At the GW (G0W0@r²SCAN) level, CuSmS<sub>2</sub> (space group P2<sub>1</sub>/c, No. 14) shows a renormalisation factor Z at the valence-band maximum of 0.73 and a QP renormalization factor Z<sub>CBM</sub> of 0.78.